DFT results

1. CsCl-type TlBr [Pm-3m]: MACE-MPA-0 (machine-learned potential) volume of the conventional unit cell (Z = 1) 68.16 Å³, volume per atom 34.08 Å³
2. hcp Sn [P63/mmc]: r²SCAN volume of the conventional unit cell (2 atoms) 54.05 Å³, volume per atom 27.02 Å³
3. Sc2TiSiO7 [Cm]: rigid-ion Morse (force field) volume of the conventional unit cell (Z = 2) 274.6 Å³
4. Cs2SrSn2Se3S [Cm]: PBEsol volume of the conventional unit cell (18 atoms) 598.4 Å³
5. Zr5SnN8 [F-43m]: PBEsol volume of the conventional unit cell 748.9 Å³, number of atoms in the cell 56
6. Mg2MnNi2 [Immm]: r²SCAN volume of the conventional unit cell (Z = 2) 151.5 Å³
7. B2NSb [P-6m2]: rev-vdW-DF2 volume of the conventional unit cell (Z = 1) 61.64 Å³, volume per atom 15.41 Å³
8. AuCd2InSe4 [Cm]: HISS volume of the conventional unit cell 448.2 Å³, number of atoms in the cell 16
9. Na2CoIrS4 [P-3m1]: r²SCAN+rVV10 volume of the conventional unit cell 135.4 Å³, number of formula units Z 1
10. FeAs2 [I4/mcm]: LDA volume of the conventional unit cell (12 atoms) 164.8 Å³
11. 19H-SiC: PBEsol volume of the conventional unit cell 392.7 Å³, number of atoms in the cell 38, volume per atom 10.33 Å³
12. CsRb2TlNd4Te8 [C2/m]: r²SCAN+rVV10 volume of the conventional unit cell (32 atoms) 1242 Å³